According to r²SCAN with HSE06 band edges, the Ni_{Zr} defect in tetragonal barium zirconate (BaZrO3) in #140 (in the growth that favours it most) (remark: further charges may be stable) has a defect formation enthalpy with the Fermi energy at midgap of 0.33 eV.

At the r²SCAN shifted to the HSE06 gap level, monoclinic KDyGe2O6 in #15 (remark: 4f levels left out) shows a photon energy hν at the 1 per micron onset of direct absorption of 5.75 eV, a calculated optical absorption onset relative to E_g of 0.31 eV, a photon energy hν at the 10 per micron onset of direct absorption of 6.46 eV, a linear absorption coefficient (direct transitions, 589 nm) of 0.00 per μm and an ideal PCE at 0.5 μm absorber thickness (direct transitions only) of 0.0 %.

According to DFT-r2SCAN, monoclinic Sc2Rh2Ga3Ge in #8 has an ε″ (interband, 0.5 eV) of 54, an ε″ (interband, 0.75 eV) of 31, an ε″ (interband, 1 eV) of 23, an ε″ (interband, 1.25 eV) of 19, an ε″ (interband, 1.5 eV) of 20 and an ε″ (interband, 2 eV) of 15.

At the DFT-r2SCAN level, cubic ordered VW0.5Mo0.5 in #216 shows a distance between the nearest vanadium and molybdenum atoms of 2.66 Å, a V–V nearest-neighbor distance of 2.66 Å and a distance between the nearest vanadium and tungsten atoms of 2.66 Å.

At the DFT-r2SCAN level, tetragonal BaCu2Ga2 in #139 shows an unscreened Drude plasma frequency ħω_p of 4.97 eV, a minimum Drude plasma frequency over polarization directions of 4.06 eV, a lowest volume plasmon energy E_p of 10.88 eV, a −Re(ε)/Im(ε) at a wavelength of 633 nm of 0.61, a percentage of solar radiation absorbed by an opaque slab of 39 % and a fraction of daylight transmitted by a 10-nm-thick film of 31 %.

At the DFT-r2SCAN level, cubic CuV4S8 in #216 shows an elastic constant C11 of 112 GPa, an elastic constant C12 of 61.1 GPa and an elastic constant C44 of 20.5 GPa.

At the r²SCAN+rVV10 level, orthorhombic NiScInTe3 in #63 shows a N(E_F) with SOC of 0.47 per eV per atom.

At the DFT-r2SCAN level, tetragonal ZnCoS2 in #122 shows a volume per atom of 18.9 Å³/atom.

At the DFT-r2SCAN level, Ac2H2TeS in P-3m1 shows a ΔE(VB1–VB2) of 0.00 eV.

At the r²SCAN+SOC level, Ag2HgSiTeS3 in Cm (remark: The undoped crystal's own electrons and holes change the coefficient by 10 μV/K or more up to 10¹⁸ per cm³ at 600 K and up to 10¹⁹ at 900 K, and the second set's often at heavier doping and lower temperature too. Those values, of which some even have their sign reversed, hang on the gap, and on giving electrons and holes the same relaxation time. r2SCAN usually makes a gap too narrow. HSE06 gives these bands a gap of 1.09 eV) shows an undoped Seebeck coefficient at 300 K of -521 μV K⁻¹, an undoped Seebeck coefficient at 600 K of -262 μV K⁻¹ and an undoped Seebeck coefficient at 900 K of -190 μV K⁻¹.

According to r²SCAN+rVV10, triclinic C14H10BrN3O3 in #1 has an effective mass of holes at 9° to the ac-plane normal of 2.1 m_e, an effective mass of holes at 8° to the a-axis of 7.4 m_e and a hole effective mass at 9° from the c axis of 18 m_e.

According to DFT-HSE06, monoclinic CoBrF2 in #12 has a max. abs. magnetic moment per Co atom (within atomic spheres) of 2.65 Bohr magnetons.

At the DFT-r2SCAN level, Ta3Pt in Pm-3n shows a Bader partial charge averaged over Ta sites of 0.72 e and a Bader partial charge averaged over Pt sites of -2.17 e.

At the r²SCAN+rVV10 level, tetragonal AuInSe2 in #84 shows an elastic constant C11 of 20.5 GPa, an elastic constant C12 of 15.6 GPa, an elastic constant C13 of 6.2 GPa, an elastic constant C33 of 53.7 GPa, an elastic constant C44 of 3.0 GPa and an elastic constant C66 of 13.5 GPa.

According to r²SCAN+rVV10, triclinic C12H10Dy2O16 in #2 has a 2p-projected electron count per O site in the occupied bands of 4.8 and a barycentre of the filled part of the O 2p band referenced to the valence band edge E_v of -3.34 eV.

At the DFT-r2SCAN level, rhombohedral NdIrH6 in #166 shows a 5d-projected electron count per Nd site in the occupied bands of 1.7, a barycentre of the filled part of the Nd 5d band referenced to the valence band edge E_v of -2.96 eV, a 5d-projected electron count per Ir site in the occupied bands of 8.0, a barycentre of the filled part of the Ir 5d band referenced to the valence band edge E_v of -2.25 eV, a 1s-projected electron count per H site in the occupied bands of 1.2 and a barycentre of the filled part of the H 1s band referenced to the valence band edge E_v of -3.56 eV.

At the r²SCAN+rVV10 level, the Ca(111)/VC(001) interface shows an ideal work of separation of 1.89 J/m^2, a work of adhesion W_ad (at most 2γ_metal) of 1.12 J/m^2, an equilibrium wetting angle θ_eq of 0 ° and an equilibrium interfacial distance d_0 of 2.27 Å.

At the DFT-r2SCAN level, tetragonal HgVC4N4S4 in #82 shows a largest atomic spin magnetic moment of 1.508 Bohr magnetons.

According to r²SCAN+rVV10, monoclinic (NH4)2Cu(PO3F)2·2H2O in #12 has a VB1–VB2 splitting in the spin channel of the VBM of 0.66 eV.

At the DFT-r2SCAN level, the (10-10) surface of hexagonal Ca2Pd in #189 shows an E_surf of 0.51 J/m^2.

At the r²SCAN+U level, CuTi2O5 in C2/c shows a volume per atom of 10.6 Å³/atom.

According to DFT-r2SCAN, Sc2ZrCo in Pnma has a perceptual lightness L* of 78, a CIELAB a* of 1, a CIE 1976 b* coordinate of 1 and a C* of 2.

At the DFT-r2SCAN level, cubic TaCu4Au in #216 shows an energy above the hull (EAH) of 40 meV per atom, a cohesive energy of 4.51 eV/atom, a calculated density of 13.35 g/cm^3 and a ΔH_f (incl. SOC) of -0.030 eV/atom.

According to r²SCAN+rVV10, C5H9N2O8Y in C2221 has a calculated change in the smallest direct energy gap per unit volumetric strain of 0.52 eV and a B of 40.8 GPa.

According to r²SCAN+rVV10, orthorhombic LaRh(010) on top of orthorhombic Ca2SnO4(010) has a shortest interfacial contact distance of 2.24 Å and an interfacial dipole energy of -1.71 eV.

According to r²SCAN+rVV10 with HSE06 band edges, the F_{S} defect in orthorhombic cesium thiocyanate (CsSCN) in #62 (in equilibrium with the phases into which the crystal would decompose) has a charge-state +1 formation energy (E_F at the VB maximum) of 1.81 eV, a charge-state 0 formation energy (E_F at the VB maximum) of 2.72 eV and a charge-state -1 formation energy (E_F at the VB maximum) of 4.79 eV.

According to DFT-r2SCAN, orthorhombic BeGeAsP in #24 has a fixed-lattice el-ph contribution to dE_g/dT at 300 K of -0.27 meV/K, a fixed-lattice el-ph contribution to ΔE_g(ZPR) of -70 meV and an electron-phonon renormalization of the band gap at 300 K (fixed lattice) of -119 meV.

At the DFT-r2SCAN level, CmSi2 in I41/amd shows a modulus of rigidity (G) of 38.6 GPa, a modulus of elasticity of 101 GPa, a Poisson's ratio (μ) of 0.31, a calculated density of 8.66 g/cm^3, a B of 86.7 GPa and a universal anisotropy index (5G_V/G_R + K_V/K_R − 6) of 0.50.

According to r²SCAN+rVV10, hexagonal Th3MgBi5 in #193 has a calculated density of 11.10 g/cm^3, an energy above the convex hull of competing phases of 40 meV per atom, a cohesive energy of 4.40 eV/atom and a density of states at the Fermi level of 0.42 per eV per atom.

At the r²SCAN+rVV10 level, trigonal Cr4VTe8 in #164 shows a (ρλ)_max (worst transport axis) of 54.1 ×10⁻¹⁶ Ω m² and a current spin polarization of -5 %.

At the DFT-r2SCAN level, the (11-1) surface of monoclinic fergusonite lutetium niobate (outermost layer O, subsurface Lu, from the bulk band edges) shows a surface EA of 1.96 eV.

At the r²SCAN+rVV10 with HSE06 band edges level, a bcc Nb(111)/monoclinic Ga4GeO8(20-1) stack (remark: this method failed a lab check: a barrier's change between two metals on one substrate) shows an n-type Schottky barrier of 0.184 eV and a p-type Schottky barrier of 4.06 eV.